formula	symmetry	method	result
TcOCl$_4$	P2$_1$/c	r2SCAN+rVV10	main component V$_{zz}$ of the EFG tensor at Tc 25.8 ×10²¹ V/m²; η of the EFG at Tc 0.06; absolute value of eQV_zz/h at the technetium nucleus 80.6 MHz; Tc NQR frequency ν$_{NQR}$ (highest line) 13.4 MHz; main component V$_{zz}$ of the EFG tensor at O 0.64 ×10²¹ V/m²; η of the EFG at O 0.07
C7H4O2ClF	P-1	r2SCAN+rVV10	main component V$_{zz}$ of the EFG tensor at Cl 36.7 ×10²¹ V/m²; η of the EFG at Cl 0.23; absolute value of eQV_zz/h at the chlorine nucleus 72.5 MHz; Cl NQR frequency ν$_{NQR}$ (highest line) 36.6 MHz; main component V$_{zz}$ of the EFG tensor at F 27.2 ×10²¹ V/m²; η of the EFG at F 0.22
Bi$_3$Sr$_5$F	I4/mcm	r2SCAN+rVV10	main component V$_{zz}$ of the EFG tensor at F 0.17 ×10²¹ V/m²; η of the EFG at F 0.00
Y$_2$SrSi$_2$S$_8$	Cc	r²SCAN	main component V$_{zz}$ of the EFG tensor at Sr -3.76 ×10²¹ V/m²; η of the EFG at Sr 0.74; absolute value of eQV_zz/h at the strontium nucleus 27.7 MHz; Sr NQR frequency ν$_{NQR}$ (highest line) 4.41 MHz
Ag$_2$Na$_4$AsP	Amm2	r²SCAN	main component V$_{zz}$ of the EFG tensor at P -2.14 ×10²¹ V/m²; η of the EFG at P 0.05
Ti3VIr2	Pmmm	r²SCAN	main component V$_{zz}$ of the EFG tensor at V 4.45 ×10²¹ V/m²; η of the EFG at V 0.55; absolute value of eQV_zz/h at the vanadium nucleus 5.59 MHz; V NQR frequency ν$_{NQR}$ (highest line) 1.16 MHz
AlCuI$_2$Cl$_2$	C2	r2SCAN+rVV10	main component V$_{zz}$ of the EFG tensor at Cu 1.05 ×10²¹ V/m²; η of the EFG at Cu 0.86; absolute value of eQV_zz/h at the copper nucleus 5.56 MHz; Cu NQR frequency ν$_{NQR}$ (highest line) 3.10 MHz; main component V$_{zz}$ of the EFG tensor at Al -0.52 ×10²¹ V/m²; η of the EFG at Al 0.04
Al$_{20}$Ti$_2$Pr	Fd$\bar{3}$m	r²SCAN	main component V$_{zz}$ of the EFG tensor at Pr 0.00 ×10²¹ V/m²; main component V$_{zz}$ of the EFG tensor at Ti -2.89 ×10²¹ V/m²; η of the EFG at Ti 0.00; absolute value of eQV_zz/h at the titanium nucleus 17.3 MHz; Ti NQR frequency ν$_{NQR}$ (highest line) 3.70 MHz
SrAg3Ge2	C2/m	r²SCAN	main component V$_{zz}$ of the EFG tensor at Sr 0.38 ×10²¹ V/m²; η of the EFG at Sr 0.45; absolute value of eQV_zz/h at the strontium nucleus 2.79 MHz; Sr NQR frequency ν$_{NQR}$ (highest line) 0.457 MHz
ordered SiSe$_{1.5}$S$_{0.5}$	Cm	r2SCAN+rVV10	main component V$_{zz}$ of the EFG tensor at Si 0.29 ×10²¹ V/m²; η of the EFG at Si 0.85; main component V$_{zz}$ of the EFG tensor at S -12.8 ×10²¹ V/m²; η of the EFG at S 0.68; absolute value of eQV_zz/h at the sulfur nucleus 21.4 MHz; S NQR frequency ν$_{NQR}$ (highest line) 11.5 MHz
ordered Sn$_{0.25}$Ge$_{0.75}$Te	Pmn2$_1$	r2SCAN+rVV10	main component V$_{zz}$ of the EFG tensor at Sn -2.36 ×10²¹ V/m²; η of the EFG at Sn 0.84
W$_4$ThNa$_4$O$_{16}$	I4$_1$/a	r²SCAN	main component V$_{zz}$ of the EFG tensor at Na 1.01 ×10²¹ V/m²; η of the EFG at Na 0.74; absolute value of eQV_zz/h at the sodium nucleus 2.54 MHz; Na NQR frequency ν$_{NQR}$ (highest line) 1.38 MHz; main component V$_{zz}$ of the EFG tensor at Th -20.0 ×10²¹ V/m²; η of the EFG at Th 0.00
VLi$_2$KCl$_6$	R$\bar{3}$	r2SCAN+U+rVV10	main component V$_{zz}$ of the EFG tensor at K -1.56 ×10²¹ V/m²; η of the EFG at K 0.00; absolute value of eQV_zz/h at the potassium nucleus 2.27 MHz; K NQR frequency ν$_{NQR}$ (highest line) 1.13 MHz; main component V$_{zz}$ of the EFG tensor at Li 0.013 ×10²¹ V/m²; η of the EFG at Li 0.00
GaBa$_2$GeTe$_5$	Cmc2$_1$	r2SCAN+rVV10	main component V$_{zz}$ of the EFG tensor at Ga 2.29 ×10²¹ V/m²; η of the EFG at Ga 0.88; absolute value of eQV_zz/h at the gallium nucleus 9.48 MHz; Ga NQR frequency ν$_{NQR}$ (highest line) 5.32 MHz; main component V$_{zz}$ of the EFG tensor at Ge -6.26 ×10²¹ V/m²; η of the EFG at Ge 0.03
VNa$_5$O$_4$F$_2$	Amm2	r²SCAN	main component V$_{zz}$ of the EFG tensor at V -1.37 ×10²¹ V/m²; η of the EFG at V 0.29; absolute value of eQV_zz/h at the vanadium nucleus 1.72 MHz; V NQR frequency ν$_{NQR}$ (highest line) 0.366 MHz; main component V$_{zz}$ of the EFG tensor at F -1.44 ×10²¹ V/m²; η of the EFG at F 0.23
LaAlS3	P21/c	r²SCAN	main component V$_{zz}$ of the EFG tensor at La 8.15 ×10²¹ V/m²; η of the EFG at La 0.60; absolute value of eQV_zz/h at the lanthanum nucleus 40.6 MHz; La NQR frequency ν$_{NQR}$ (highest line) 8.37 MHz; main component V$_{zz}$ of the EFG tensor at Al 0.68 ×10²¹ V/m²; η of the EFG at Al 0.41
CrCu$_2$YSr$_2$O$_8$	P4/mmm	r2SCAN+U	main component V$_{zz}$ of the EFG tensor at Sr -1.05 ×10²¹ V/m²; η of the EFG at Sr 0.00; absolute value of eQV_zz/h at the strontium nucleus 7.78 MHz; Sr NQR frequency ν$_{NQR}$ (highest line) 1.30 MHz; main component V$_{zz}$ of the EFG tensor at Y -1.90 ×10²¹ V/m²; η of the EFG at Y 0.00
C9H7Cl2NO	P-1	r2SCAN+rVV10	main component V$_{zz}$ of the EFG tensor at O 14.9 ×10²¹ V/m²; η of the EFG at O 0.63; absolute value of eQV_zz/h at the oxygen nucleus 9.19 MHz; O NQR frequency ν$_{NQR}$ (highest line) 2.59 MHz; main component V$_{zz}$ of the EFG tensor at N 2.48 ×10²¹ V/m²; η of the EFG at N 0.09
Cs3Mo2I9	P63/mmc	r2SCAN+U+rVV10	main component V$_{zz}$ of the EFG tensor at Mo -0.07 ×10²¹ V/m²; η of the EFG at Mo 0.51; absolute value of eQV_zz/h at the molybdenum nucleus 0.037 MHz; Mo NQR frequency ν$_{NQR}$ (highest line) 0.011 MHz
Rh$_3$V$_2$Ge	Cmmm	r²SCAN	main component V$_{zz}$ of the EFG tensor at Ge 4.27 ×10²¹ V/m²; η of the EFG at Ge 0.15; absolute value of eQV_zz/h at the germanium nucleus 20.2 MHz; Ge NQR frequency ν$_{NQR}$ (highest line) 3.37 MHz
Mo$_{13}$CaP$_9$	P$\bar{6}$m2	r²SCAN	main component V$_{zz}$ of the EFG tensor at Ca 0.40 ×10²¹ V/m²; η of the EFG at Ca 0.00; absolute value of eQV_zz/h at the calcium nucleus 0.397 MHz; Ca NQR frequency ν$_{NQR}$ (highest line) 0.085 MHz
Nb$_4$InC$_2$Bi	P$\bar{6}$m2	r²SCAN	main component V$_{zz}$ of the EFG tensor at In -23.5 ×10²¹ V/m²; η of the EFG at In 0.00; absolute value of eQV_zz/h at the indium nucleus 438 MHz; In NQR frequency ν$_{NQR}$ (highest line) 73.0 MHz; main component V$_{zz}$ of the EFG tensor at C 0.14 ×10²¹ V/m²; η of the EFG at C 0.00
Ga$_2$ZnCu$_5$	I4/mmm	r²SCAN	main component V$_{zz}$ of the EFG tensor at Zn 2.60 ×10²¹ V/m²; η of the EFG at Zn 0.00; absolute value of eQV_zz/h at the zinc nucleus 7.66 MHz; Zn NQR frequency ν$_{NQR}$ (highest line) 2.30 MHz; main component V$_{zz}$ of the EFG tensor at Ga -1.51 ×10²¹ V/m²; η of the EFG at Ga 0.00
C3H9F6N3O2V2	P2221	r2SCAN+U+rVV10	main component V$_{zz}$ of the EFG tensor at V -3.70 ×10²¹ V/m²; η of the EFG at V 0.92; absolute value of eQV_zz/h at the vanadium nucleus 4.65 MHz; V NQR frequency ν$_{NQR}$ (highest line) 0.905 MHz; main component V$_{zz}$ of the EFG tensor at O -2.62 ×10²¹ V/m²; η of the EFG at O 0.29